Task: estimate the DFT-LDA result for AlInO₃ [R3̄c].
Answer: volume of the conventional unit cell (hexagonal axes, 30 atoms) 291.0 Å³ and volume per atom 9.700 Å³

Task: estimate the AM05 result for Cd₂SnPb₃Te₆ [P3m1].
Answer: volume of the unit cell (Z = 1) 376.5 Å³ and volume per atom 31.37 Å³